Simulation summary

RbNdTa2O7 in P4/mmm, CB electrons; r²SCAN with spin–orbit coupling; Seebeck coefficient at 300 K (doping 1e+18 per cm³): -473 μV/K; Seebeck coefficient at 300 K (doping 1e+19 per cm³): -274 μV/K; Seebeck coefficient at 300 K (doping 1e+20 per cm³): -89 μV/K; Seebeck coefficient at 300 K (doping 1e+21 per cm³): -21 μV/K
Rb2Mg(H2P2O7)2·2H2O in P-1, valence-band holes; HSE06 with spin–orbit coupling (remark: The holes are so heavy that they may hop rather than move in bands, which the calculation assumes); Seebeck coefficient at 300 K (doping 1e+18 per cm³): 784 μV/K; Seebeck coefficient at 300 K (doping 1e+19 per cm³): 585 μV/K; Seebeck coefficient at 300 K (doping 1e+20 per cm³): 387 μV/K; Seebeck coefficient at 300 K (doping 1e+21 per cm³): 186 μV/K
CsBrO3 in R3m, CB electrons; r²SCAN with spin–orbit coupling; Seebeck coefficient at 300 K (doping 1e+18 per cm³): -498 μV/K; Seebeck coefficient at 300 K (doping 1e+19 per cm³): -302 μV/K; Seebeck coefficient at 300 K (doping 1e+20 per cm³): -132 μV/K; Seebeck coefficient at 300 K (doping 1e+21 per cm³): -56 μV/K
K2TiSi6O15 in P-1, valence-band holes; r²SCAN with spin–orbit coupling (remark: The holes are so heavy that they may hop rather than move in bands, which the calculation assumes); Seebeck coefficient at 300 K (doping 1e+18 per cm³): 714 μV/K; Seebeck coefficient at 300 K (doping 1e+19 per cm³): 516 μV/K; Seebeck coefficient at 300 K (doping 1e+20 per cm³): 318 μV/K; Seebeck coefficient at 300 K (doping 1e+21 per cm³): 123 μV/K
Cu2ZrTeSeS in C2/m, CB electrons; HSE06 with spin–orbit coupling; Seebeck coefficient at 300 K (doping 1e+18 per cm³): -487 μV/K; Seebeck coefficient at 300 K (doping 1e+19 per cm³): -291 μV/K; Seebeck coefficient at 300 K (doping 1e+20 per cm³): -119 μV/K; Seebeck coefficient at 300 K (doping 1e+21 per cm³): -15 μV/K
MgSnAsP in Cc, electrons; r²SCAN with spin–orbit coupling; Seebeck coefficient at 300 K (doping 1e+18 per cm³): -241 μV/K; Seebeck coefficient at 300 K (doping 1e+19 per cm³): -88 μV/K; Seebeck coefficient at 300 K (doping 1e+20 per cm³): -69 μV/K
CsNaTe in P4/nmm, CB electrons; HSE06 with spin–orbit coupling; Seebeck coefficient at 300 K (doping 1e+18 per cm³): -313 μV/K; Seebeck coefficient at 300 K (doping 1e+19 per cm³): -132 μV/K; Seebeck coefficient at 300 K (doping 1e+20 per cm³): -32 μV/K
rock-salt SrS, valence-band holes; r²SCAN with spin–orbit coupling; Seebeck coefficient at 300 K (doping 1e+18 per cm³): 544 μV/K; Seebeck coefficient at 300 K (doping 1e+19 per cm³): 348 μV/K; Seebeck coefficient at 300 K (doping 1e+20 per cm³): 172 μV/K; Seebeck coefficient at 300 K (doping 1e+21 per cm³): 69 μV/K
CsGaS2-mC16 in C2/c, valence-band holes; HSE06 with spin–orbit coupling; Seebeck coefficient at 300 K (doping 1e+18 per cm³): 683 μV/K; Seebeck coefficient at 300 K (doping 1e+19 per cm³): 485 μV/K; Seebeck coefficient at 300 K (doping 1e+20 per cm³): 289 μV/K; Seebeck coefficient at 300 K (doping 1e+21 per cm³): 117 μV/K
CrO3 in Ama2, valence-band holes; HSE06 with spin–orbit coupling; Seebeck coefficient at 300 K (doping 1e+18 per cm³): 734 μV/K; Seebeck coefficient at 300 K (doping 1e+19 per cm³): 536 μV/K; Seebeck coefficient at 300 K (doping 1e+20 per cm³): 338 μV/K; Seebeck coefficient at 300 K (doping 1e+21 per cm³): 149 μV/K
Ag2SnSeS2 in Cmc21, valence-band holes; r²SCAN with spin–orbit coupling (remark: The undoped crystal's own electrons and holes change the coefficient by 10 μV/K or more up to 10¹⁹ per cm³ at 600 K and up to 10²⁰ at 900 K, and the second set's often at heavier doping and lower temperature too. Those values, of which some even have their sign reversed, hang on the gap, and on giving electrons and holes the same relaxation time. r2SCAN usually makes a gap too narrow. HSE06 gives these bands a gap of 1.04 eV); Seebeck coefficient at 300 K (doping 1e+18 per cm³): 621 μV/K; Seebeck coefficient at 300 K (doping 1e+19 per cm³): 425 μV/K; Seebeck coefficient at 300 K (doping 1e+20 per cm³): 241 μV/K; Seebeck coefficient at 300 K (doping 1e+21 per cm³): 86 μV/K
AuOF in R-3, CB electrons; r²SCAN with spin–orbit coupling; Seebeck coefficient at 300 K (doping 1e+18 per cm³): -638 μV/K; Seebeck coefficient at 300 K (doping 1e+19 per cm³): -440 μV/K; Seebeck coefficient at 300 K (doping 1e+20 per cm³): -246 μV/K; Seebeck coefficient at 300 K (doping 1e+21 per cm³): -73 μV/K